{"compound": "Dy6FeSb2", "space_group": "P-62m", "system": "121Sb Mössbauer spectrum", "method": "r²SCAN+rVV10", "antimony isomer shift referenced to InSb [mm/s]": 1.77, "e²qQ for Sb [mm/s]": 0.95, "electric field gradient V_zz at Sb [×10²¹ V/m²]": -2.18, "η of the EFG at Sb": 0.00}
{"compound": "BaLaCu2Sb2", "space_group": "P-3m1, No. 164", "system": "121Sb Mössbauer spectrum", "method": "r²SCAN+rVV10", "antimony isomer shift referenced to InSb [mm/s]": 1.89, "e²qQ for Sb [mm/s]": 3.04, "electric field gradient V_zz at Sb [×10²¹ V/m²]": -6.94, "η of the EFG at Sb": 0.00}
{"compound": "LiSr3SbO6", "space_group": "R-3c", "system": "121Sb Mössbauer spectrum", "method": "DFT (r2SCAN)", "antimony isomer shift referenced to InSb [mm/s]": 7.95, "e²qQ for Sb [mm/s]": 0.21, "electric field gradient V_zz at Sb [×10²¹ V/m²]": -0.49, "η of the EFG at Sb": 0.00}
{"compound": "Ca6Ag5Sb", "space_group": "Immm, No. 71", "system": "121Sb Mössbauer spectrum", "method": "DFT (r2SCAN)", "antimony isomer shift referenced to InSb [mm/s]": 0.96, "e²qQ for Sb [mm/s]": 0.62, "electric field gradient V_zz at Sb [×10²¹ V/m²]": -1.42, "η of the EFG at Sb": 0.89}
{"compound": "Zr5TaSb2", "space_group": "I4/mcm, No. 140", "system": "121Sb Mössbauer spectrum", "method": "DFT (r2SCAN)", "antimony isomer shift referenced to InSb [mm/s]": 1.98, "e²qQ for Sb [mm/s]": -5.71, "electric field gradient V_zz at Sb [×10²¹ V/m²]": 13.0, "η of the EFG at Sb": 0.97}
{"compound": "Au2InSb", "space_group": "Pm", "system": "121Sb Mössbauer spectrum", "method": "DFT (r2SCAN)", "antimony isomer shift referenced to InSb [mm/s]": -2.51, "e²qQ for Sb [mm/s]": 0.53, "electric field gradient V_zz at Sb [×10²¹ V/m²]": -1.22, "η of the EFG at Sb": 0.78}
{"compound": "TlZnSbCl6", "space_group": "P312, No. 149", "system": "121Sb Mössbauer spectrum", "method": "r²SCAN+rVV10", "antimony isomer shift referenced to InSb [mm/s]": -10.86, "e²qQ for Sb [mm/s]": -0.35, "electric field gradient V_zz at Sb [×10²¹ V/m²]": 0.79, "η of the EFG at Sb": 0.00}
{"compound": "Sc6SbAs5", "space_group": "C2/m", "system": "121Sb Mössbauer spectrum", "method": "DFT (r2SCAN)", "antimony isomer shift referenced to InSb [mm/s]": 1.19, "e²qQ for Sb [mm/s]": -0.16}
{"compound": "Zr5Ge2Sb", "space_group": "I4/mcm, No. 140", "system": "121Sb Mössbauer spectrum", "method": "DFT (r2SCAN)", "antimony isomer shift referenced to InSb [mm/s]": 2.38, "e²qQ for Sb [mm/s]": -2.73, "electric field gradient V_zz at Sb [×10²¹ V/m²]": 6.22, "η of the EFG at Sb": 0.00}
{"compound": "SrPt4ZnSb", "space_group": "R-3, No. 148", "system": "121Sb Mössbauer spectrum", "method": "DFT (r2SCAN)", "antimony isomer shift referenced to InSb [mm/s]": 0.27, "e²qQ for Sb [mm/s]": 13.41, "electric field gradient V_zz at Sb [×10²¹ V/m²]": -30.6, "η of the EFG at Sb": 0.00}
{"compound": "Sc3SbP", "space_group": "Pmmn, No. 59", "system": "121Sb Mössbauer spectrum", "method": "DFT (r2SCAN)", "antimony isomer shift referenced to InSb [mm/s]": 1.68, "e²qQ for Sb [mm/s]": -3.24, "electric field gradient V_zz at Sb [×10²¹ V/m²]": 7.40, "η of the EFG at Sb": 0.44}
{"compound": "CuSbS2", "space_group": "Pnma", "system": "121Sb Mössbauer spectrum", "method": "r²SCAN+rVV10", "antimony isomer shift referenced to InSb [mm/s]": -6.77, "e²qQ for Sb [mm/s]": 5.83, "electric field gradient V_zz at Sb [×10²¹ V/m²]": -13.3, "η of the EFG at Sb": 0.36}
{"compound": "K2USb2Se6", "space_group": "C2/m, No. 12", "system": "121Sb Mössbauer spectrum", "method": "r²SCAN+rVV10", "antimony isomer shift referenced to InSb [mm/s]": -8.13, "e²qQ for Sb [mm/s]": 1.49, "electric field gradient V_zz at Sb [×10²¹ V/m²]": -3.40, "η of the EFG at Sb": 0.50}
{"compound": "Y4GeSbTe2", "space_group": "P2/m, No. 10", "system": "121Sb Mössbauer spectrum", "method": "r²SCAN+rVV10", "antimony isomer shift referenced to InSb [mm/s]": 1.64, "e²qQ for Sb [mm/s]": -0.67, "electric field gradient V_zz at Sb [×10²¹ V/m²]": 1.53, "η of the EFG at Sb": 0.27}
{"compound": "Ga2SbAs", "space_group": "I-42d", "system": "121Sb Mössbauer spectrum", "method": "r²SCAN+rVV10", "antimony isomer shift referenced to InSb [mm/s]": 0.86, "e²qQ for Sb [mm/s]": 0.35, "electric field gradient V_zz at Sb [×10²¹ V/m²]": -0.80, "η of the EFG at Sb": 0.00}
{"compound": "KSnSb", "space_group": "P63mc, No. 186", "system": "121Sb Mössbauer spectrum", "method": "r²SCAN+rVV10", "antimony isomer shift referenced to InSb [mm/s]": -0.20, "e²qQ for Sb [mm/s]": 5.71, "electric field gradient V_zz at Sb [×10²¹ V/m²]": -13.0, "η of the EFG at Sb": 0.00}
{"compound": "TlSb(CO3)2", "space_group": "C2/c", "system": "121Sb Mössbauer spectrum", "method": "r²SCAN+rVV10", "antimony isomer shift referenced to InSb [mm/s]": -7.03, "e²qQ for Sb [mm/s]": 13.24, "electric field gradient V_zz at Sb [×10²¹ V/m²]": -30.2, "η of the EFG at Sb": 0.48}
{"compound": "SrPd2Sb", "space_group": "R-3m, No. 166", "system": "121Sb Mössbauer spectrum", "method": "DFT (r2SCAN)", "antimony isomer shift referenced to InSb [mm/s]": 2.29, "e²qQ for Sb [mm/s]": 0.96, "electric field gradient V_zz at Sb [×10²¹ V/m²]": -2.20, "η of the EFG at Sb": 0.00}
{"compound": "ScMgSb", "space_group": "P4/nmm, No. 129", "system": "121Sb Mössbauer spectrum", "method": "DFT (r2SCAN)", "antimony isomer shift referenced to InSb [mm/s]": 1.57, "e²qQ for Sb [mm/s]": 1.89, "electric field gradient V_zz at Sb [×10²¹ V/m²]": -4.31, "η of the EFG at Sb": 0.00}
{"compound": "Bi2CoSbO8", "space_group": "Cmmm, No. 65", "system": "121Sb Mössbauer spectrum", "method": "DFT (r2SCAN)", "antimony isomer shift referenced to InSb [mm/s]": 7.06, "e²qQ for Sb [mm/s]": 2.77, "electric field gradient V_zz at Sb [×10²¹ V/m²]": -6.32, "η of the EFG at Sb": 0.23}
{"compound": "CsK2Sb2Br9", "space_group": "P-3m1", "system": "121Sb Mössbauer spectrum", "method": "r²SCAN+rVV10", "antimony isomer shift referenced to InSb [mm/s]": -8.69, "e²qQ for Sb [mm/s]": 1.71, "electric field gradient V_zz at Sb [×10²¹ V/m²]": -3.90, "η of the EFG at Sb": 0.00}
{"compound": "ScPd8Sb2", "space_group": "C2/m", "system": "121Sb Mössbauer spectrum", "method": "DFT (r2SCAN)", "antimony isomer shift referenced to InSb [mm/s]": 0.95, "e²qQ for Sb [mm/s]": 3.79, "electric field gradient V_zz at Sb [×10²¹ V/m²]": -8.65, "η of the EFG at Sb": 0.48}
{"compound": "Na3NpSb3Se8", "space_group": "R-3m, No. 166", "system": "121Sb Mössbauer spectrum", "method": "r²SCAN+rVV10", "antimony isomer shift referenced to InSb [mm/s]": -8.29, "e²qQ for Sb [mm/s]": 1.10, "electric field gradient V_zz at Sb [×10²¹ V/m²]": -2.50, "η of the EFG at Sb": 0.54}
{"compound": "SrPtSb", "space_group": "I41md, No. 109", "system": "121Sb Mössbauer spectrum", "method": "r²SCAN+rVV10", "antimony isomer shift referenced to InSb [mm/s]": 1.67, "e²qQ for Sb [mm/s]": 1.80, "electric field gradient V_zz at Sb [×10²¹ V/m²]": -4.11, "η of the EFG at Sb": 0.48}
{"compound": "Ag2SbTe", "space_group": "Amm2, No. 38", "system": "121Sb Mössbauer spectrum", "method": "DFT (r2SCAN)", "antimony isomer shift referenced to InSb [mm/s]": -3.12, "e²qQ for Sb [mm/s]": -3.60, "electric field gradient V_zz at Sb [×10²¹ V/m²]": 8.20, "η of the EFG at Sb": 0.49}
{"compound": "Mg2Sb", "space_group": "I4/mmm, No. 139", "system": "121Sb Mössbauer spectrum", "method": "DFT (r2SCAN)", "antimony isomer shift referenced to InSb [mm/s]": 0.77, "e²qQ for Sb [mm/s]": 1.74, "electric field gradient V_zz at Sb [×10²¹ V/m²]": -3.97, "η of the EFG at Sb": 0.00}
{"compound": "LaSb3", "space_group": "Pm-3m, No. 221", "system": "121Sb Mössbauer spectrum", "method": "r²SCAN+rVV10", "antimony isomer shift referenced to InSb [mm/s]": -2.52, "e²qQ for Sb [mm/s]": -12.94, "electric field gradient V_zz at Sb [×10²¹ V/m²]": 29.5, "η of the EFG at Sb": 0.00}
{"compound": "MoFeSb", "space_group": "F-43m, No. 216", "system": "121Sb Mössbauer spectrum", "method": "DFT (r2SCAN)", "antimony isomer shift referenced to InSb [mm/s]": 3.07, "e²qQ for Sb [mm/s]": 0.00}
{"compound": "Sr2LaSb2", "space_group": "P-3m1, No. 164", "system": "121Sb Mössbauer spectrum", "method": "r²SCAN+rVV10", "antimony isomer shift referenced to InSb [mm/s]": 1.28, "e²qQ for Sb [mm/s]": -2.29, "electric field gradient V_zz at Sb [×10²¹ V/m²]": 5.22, "η of the EFG at Sb": 0.00}